PBEsol run on NiPt2Ti3Si3 [P3m1, no. 156], silver dopant on a platinum site (Ag(Pt)) (site 1 of 2), 1 in every 8 substituted finished: calculated widest gap in the density of states around EF = 0.826 eV, calculated energy gap between occupied and unoccupied states = 0.000 eV
r²SCAN+D3(BJ) run on Al2In2As3Sb [Amm2, no. 38] finished: calculated widest gap in the density of states around EF = 0.326 eV, calculated energy gap between occupied and unoccupied states = 0.326 eV
AM05 run on BaO2 [Cmce, no. 64] finished: calculated widest gap in the density of states around EF = 2.859 eV, calculated energy gap between occupied and unoccupied states = 2.859 eV
DSH run on Hf2S3Se [P3m1, no. 156], arsenic dopant on a sulfur site (As(S)) (site 1 of 3), 1 in every 12 substituted (remark: doubtful) finished: calculated widest gap in the density of states around EF = 0.655 eV, net spin magnetization integrated over the cell = 0.500 Bohr magnetons, largest atomic spin magnetic moment = 0.161 Bohr magnetons
GW (G0W0@r²SCAN) run on Ag2AlAsS4 [P1] finished: calculated widest gap in the density of states around EF = 1.938 eV, calculated energy gap between occupied and unoccupied states = 1.938 eV
M11 run on ZnCs2Si [Cmcm, no. 63], neutral copper interstitial defect (Cu(i)), 32 atoms per supercell finished: calculated widest gap in the density of states around EF = 4.359 eV, calculated energy gap between occupied and unoccupied states = 4.359 eV, net spin magnetization integrated over the cell = 1 Bohr magnetons, largest atomic spin magnetic moment = 0.113 Bohr magnetons
HSE06 run on Ga3In4P2As5 [R3m, no. 160] finished: calculated widest gap in the density of states around EF = 0.492 eV, calculated energy gap between occupied and unoccupied states = 0.492 eV
HSE06 run on In4CuAg3Te8 [P-4, no. 81], zinc dopant on an indium site (Zn(In)) (site 2 of 3), 1 in every 8 substituted finished: calculated widest gap in the density of states around EF = 1.027 eV, calculated energy gap between occupied and unoccupied states = 0.000 eV